DFT-r2SCAN run on ThPb (space group I41/amd), (112) surface (remark: on (112), next to Th) finished: dissociation barrier of adsorbed NH3 (r2SCAN) = 0.98 eV, DFT-r2SCAN transition-state energy for bond cleavage in NH3 = -0.005 eV, r2SCAN dissociative adsorption energy of NH3 (adjacent fragments) = -2.14 eV